full-Heusler InHfPd<sub>2</sub>; r2SCAN; SC gap 0.51 meV; relative spread of the superconducting gap 56 %; London length λ<sub>L</sub> 58 nm; coherence length 110 nm; phonon-enhanced Sommerfeld coefficient 9.6 mJ/(K² mol of formula units); Fermi-level density of states g(E<sub>F</sub>) summed over spin 0.55 per eV per atom
GaNiY [No. 62]; r2SCAN; SC gap 0.14 meV; London length λ<sub>L</sub> 69 nm; coherence length 380 nm; phonon-enhanced Sommerfeld coefficient 6.3 mJ/(K² mol of formula units); Fermi-level density of states g(E<sub>F</sub>) summed over spin 0.59 per eV per atom; plasma frequency 3.5 eV
In<sub>3</sub>CuPt<sub>2</sub>La<sub>3</sub> [No. 189]; r2SCAN; SC gap 0.030 meV; London length λ<sub>L</sub> 67 nm; coherence length 2300 nm; phonon-enhanced Sommerfeld coefficient 15 mJ/(K² mol of formula units); Fermi-level density of states g(E<sub>F</sub>) summed over spin 0.52 per eV per atom; plasma frequency 3.5 eV
AlIr<sub>2</sub>TaCa [No. 119]; r2SCAN; SC gap 0.13 meV; relative spread of the superconducting gap 36 %; London length λ<sub>L</sub> 66 nm; coherence length 390 nm; phonon-enhanced Sommerfeld coefficient 13 mJ/(K² mol of formula units); Fermi-level density of states g(E<sub>F</sub>) summed over spin 0.75 per eV per atom
InPd<sub>2</sub>La<sub>2</sub> [No. 127]; r2SCAN; SC gap 0.22 meV; relative spread of the superconducting gap 42 %; London length λ<sub>L</sub> 72 nm; coherence length 240 nm; phonon-enhanced Sommerfeld coefficient 13 mJ/(K² mol of formula units); Fermi-level density of states g(E<sub>F</sub>) summed over spin 0.71 per eV per atom
Ti<sub>4</sub>C<sub>3</sub>N [No. 221]; r2SCAN; SC gap 0.048 meV; London length λ<sub>L</sub> 48 nm; coherence length 2100 nm; phonon-enhanced Sommerfeld coefficient 5.5 mJ/(K² mol of formula units); Fermi-level density of states g(E<sub>F</sub>) summed over spin 0.21 per eV per atom; plasma frequency 4.8 eV
ZrPtAl [P-62m]; PBEsol+SOC; SC gap 0.33 meV; relative spread of the superconducting gap 66 %; London length λ<sub>L</sub> 89 nm; coherence length 110 nm; phonon-enhanced Sommerfeld coefficient 7.3 mJ/(K² mol of formula units); Fermi-level density of states g(E<sub>F</sub>) summed over spin 0.64 per eV per atom
Tl<sub>2</sub>Li<sub>5</sub> [No. 166]; r2SCAN; SC gap 0.20 meV; relative spread of the superconducting gap 30 %; London length λ<sub>L</sub> 43 nm; coherence length 560 nm; phonon-enhanced Sommerfeld coefficient 8.6 mJ/(K² mol of formula units); Fermi-level density of states g(E<sub>F</sub>) summed over spin 0.33 per eV per atom
RuZrSb [No. 216]; PBEsol+SOC; SC gap 0.95 meV; relative spread of the superconducting gap 28 %; London length λ<sub>L</sub> 66 nm; coherence length 37 nm; phonon-enhanced Sommerfeld coefficient 18 mJ/(K² mol of formula units); Fermi-level density of states g(E<sub>F</sub>) summed over spin 1.40 per eV per atom
La2IrAu3Ge4 [P4mm]; PBEsol+SOC; SC gap 0.055 meV; London length λ<sub>L</sub> 58 nm; coherence length 1600 nm; phonon-enhanced Sommerfeld coefficient 12 mJ/(K² mol of formula units); Fermi-level density of states g(E<sub>F</sub>) summed over spin 0.34 per eV per atom; plasma frequency 4.1 eV